InCuS₂ (P1, No. 1) by DFT-PBEsol (remark: doubtful: it relaxed to a cell whose proportions differ from the given one's by over 8%) → cell volume (16 atoms) 332.8 Å³
In₂Sb (P6₃/mmc, No. 194) by rSCAN → cell volume 163.6 Å³, number of formula units Z 2
(PCl3)(BrCl) (Cm) by r²SCAN+D4 → cell volume 358.4 Å³, number of atoms in the cell 12
hcp Ge (P63/mmc) by PBE+rVV10L → cell volume 38.33 Å³, number of atoms in the cell 2
Al₂PAs (R3m, No. 160) by MACE-MPA-0 (machine-learned potential) → cell volume (hexagonal axes, 12 atoms) 263.2 Å³
Ta₄Cu₃S₈ (R3m, No. 160) by DFT-PBE → cell volume (hexagonal axes, Z = 3) 782.1 Å³, volume per atom 17.38 Å³
Sn₃ZrO₈ (R-3, No. 148) by r²SCAN+rVV10 → cell volume (hexagonal axes, 36 atoms) 404.0 Å³, volume per atom 11.22 Å³
La4Si3 (I-43d) by DFT-r2SCAN → cell volume (Z = 4) 815.1 Å³